Simulation summary

## KTaO3 [Pm-3m], +2.4% biaxial strain in the (001) plane, other dimensions held
PBE0@PBE results
theoretical band gap: 4.45 eV
experimental value: unstrained KTaO3 (cubic perovskite, Pm-3m): band gap = 3.57 eV (electroreflectance)